DFT results

Compound; Space group; Theory; Result
WRu2In; Fm-3m, No. 225; PBEsol; "unit cell volume 244.6 Å³; number of formula units Z 4"
In3AlP2Sb2; Fmm2, No. 42; PBEsol; "unit cell volume 899.4 Å³; number of atoms in the cell 32"
Ba2AgAs; Fm-3m, No. 225; r2SCAN; unit cell volume (Z = 4) 518.0 Å³
K2HF; P4/mmm, No. 123; PBEsol; "unit cell volume 79.48 Å³; number of formula units Z 1; volume per atom 19.87 Å³"
GeW2S6; P-3m1, No. 164; r2SCAN+rVV10; "unit cell volume (Z = 1) 167.5 Å³; volume per atom 18.61 Å³"
alpha-CW2; P-3m1, No. 164; r2SCAN; "unit cell volume 37.48 Å³; number of atoms in the cell 3"
NaTl2VS4; I-42m; r2SCAN; "unit cell volume (16 atoms) 408.3 Å³; volume per atom 25.52 Å³"
C14H32B2CoO18; P-1, No. 2; r2SCAN+rVV10; unit cell volume (67 atoms) 566.8 Å³
BaSr3; Fm-3m; revPBE; "unit cell volume 872.5 Å³; number of formula units Z 4; volume per atom 54.53 Å³"
C2H10N2O5; P21212; rVV10; unit cell volume (Z = 2) 307.3 Å³
Hf2NbN2; R3m; PET-MAD-S 1.6 (machine-learned potential); unit cell volume (hexagonal axes, 15 atoms) 200.2 Å³
SrMn4O8; I4/m, No. 87; r2SCAN; unit cell volume (26 atoms) 273.8 Å³
YMgAl; P-62m; r2SCAN; "unit cell volume 213.6 Å³; number of atoms in the cell 9"
Ga3PAsSb; P3m1, No. 156; PBEsol; unit cell volume (6 atoms) 142.1 Å³
HgAsP3; P3m1; r2SCAN+rVV10; "unit cell volume 116.5 Å³; number of atoms in the cell 5"
Hf3BN2; Immm; PBEsol; unit cell volume (Z = 2) 145.3 Å³